Simulation summary

Sc-Pd-Ga compound Sc$_2$PdGa (Fm$\bar{3}$m) by DFT (r2SCAN) → Sc 3d PDOS at E$_F$ (states/eV/Sc atom) 0.64, Pd 4d PDOS at E$_F$ (states/eV/Pd atom) 0.36, Ga 4s PDOS at E$_F$ (states/eV/Ga atom) 0.021, Ga 4p PDOS at E$_F$ (states/eV/Ga atom) 0.58
Fe-Rh-Zn-Al compound FeRh$_4$ZnAl$_2$ (P4/mmm) by DFT (r2SCAN) → C$_{11}$ 366 GPa, C$_{12}$ 124 GPa, C$_{13}$ 149 GPa, C$_{33}$ 338 GPa, C$_{44}$ 123 GPa, C$_{66}$ 93.8 GPa
TaWMoSi6 (I4mm), neutral Si vacancy (next to 4 Mo, 5 Si and 1 W), 36-atom cell, from the pure elements by DFT (r2SCAN) (remark: doubtful) → E$_f$ 3.02 eV
Sr$_4$SbI$_5$ (C2/m) by r²SCAN+rVV10 → lattice thermal conductivity along the a axis at 300 K from the Boltzmann transport equation with r2SCAN 0.68 W m-1 K-1, lattice contribution to the thermal conductivity along b at 300 K (Boltzmann transport, r2SCAN meta-GGA) 1.25 W m-1 K-1, κ$_L$,c(300 K) from DFT (r2SCAN) + phonon BTE 0.60 W m-1 K-1, r2SCAN BTE mean free path Λ$_{50}$ at 50% thermal conductivity accumulation at 300 K 8.0 nm, lattice contribution to the thermal conductivity at 300 K (directional average, single isotope per element, r2SCAN + BTE) 0.83 W m-1 K-1, proportion of heat-carrying phonon scattering due to four-phonon interactions in an r2SCAN BTE calculation at 300 K 21.1 %
Cu(111) on TiO2-ended BaTiO3(001) (cubic perovskite structure) by r²SCAN+rVV10 with HSE06 band edges → n-type Schottky barrier 0.02 eV
Mn3FeCo4 (P4/mmm) by DFT (r2SCAN) → highest magnetic moment on any atom 3.13 μB, J$_s$ 2.17 T, Fermi-level spin polarization magnitude 79 %, energetic preference for ferromagnetism over the lowest-lying alternative ordering 86 meV per magnetic atom
LaFeBN (P4/nmm) by DFT (r2SCAN) → E$_f$ -0.88 eV atom⁻¹
Pd-Ga compound Pd$_5$Ga$_3$ (Pbam), $\mathrm{v_{Pd}}^{×}$, site 4h at 0.19 0.6 0.5, Pd-rich by DFT (r2SCAN) → energy of formation with atoms fixed at their unrelaxed positions 1.49 eV, net magnetic moment change Δμ 0.0 μB